delafossite CoCuO2 [R-3m] by r2SCAN+U (remark: One compound that might be among its lowest competing phases, Cu5Co19O32 (structure by analogy, space group R3m, with 56 atoms in its primitive cell), went uncalculated, so the energy above the hull may be too low) -> convex hull distance ΔE_hull 0.0 meV atom⁻¹
Rb2CuBr4 [P4/mmm] by r2SCAN+rVV10 -> convex hull distance ΔE_hull 25 meV atom⁻¹, atomisation energy per atom 2.98 eV per atom, volumetric mass density 3.65 g cm⁻³
rubidium potassium silver arsenide (Rb3KAg2As2) [Pm] by r2SCAN+rVV10 -> convex hull distance ΔE_hull 3 meV atom⁻¹, atomisation energy per atom 2.45 eV per atom, volumetric mass density 4.38 g cm⁻³
ThCs2Po3 [C2/m] by r2SCAN+rVV10 -> convex hull distance ΔE_hull 0.0 meV atom⁻¹, atomisation energy per atom 3.75 eV per atom, volumetric mass density 6.54 g cm⁻³, formation energy with SOC -1.131 eV per atom
cadmium zinc oxide (CdZnO2) [I-42d] by r2SCAN meta-GGA -> convex hull distance ΔE_hull 56 meV atom⁻¹, atomisation energy per atom 3.45 eV per atom, volumetric mass density 6.30 g cm⁻³
GaNpBr4 [Imma] by r2SCAN+rVV10 -> convex hull distance ΔE_hull 147 meV atom⁻¹, atomisation energy per atom 3.68 eV per atom, volumetric mass density 4.71 g cm⁻³, formation energy with SOC -1.321 eV per atom
barium silver scandium telluride (BaAgScTe3) [Cmcm] by r2SCAN+rVV10 -> convex hull distance ΔE_hull 21 meV atom⁻¹, atomisation energy per atom 4.20 eV per atom, volumetric mass density 6.15 g cm⁻³, formation energy with SOC -1.342 eV per atom
Sr2NiH6 [Cmce] by r2SCAN meta-GGA -> convex hull distance ΔE_hull 0.0 meV atom⁻¹, atomisation energy per atom 3.01 eV per atom, volumetric mass density 3.95 g cm⁻³
rubidium lead plutonium oxide (Rb2PbPu3O12) [P-1] by r2SCAN+U -> convex hull distance ΔE_hull 66 meV atom⁻¹, volumetric mass density 7.09 g cm⁻³
NaCoZnH6 [P312] by r2SCAN meta-GGA -> convex hull distance ΔE_hull 0.0 meV atom⁻¹, atomisation energy per atom 2.50 eV per atom, volumetric mass density 3.12 g cm⁻³
lithium silver plutonium bromide (LiAgPuBr6) [P-31c] by r2SCAN+U -> convex hull distance ΔE_hull 16 meV atom⁻¹, volumetric mass density 5.25 g cm⁻³
cesium thallium copper fluoride (CsTlCuF6) [Imma] by r2SCAN meta-GGA -> convex hull distance ΔE_hull 12 meV atom⁻¹, atomisation energy per atom 3.54 eV per atom, volumetric mass density 5.36 g cm⁻³, formation energy with SOC -2.195 eV per atom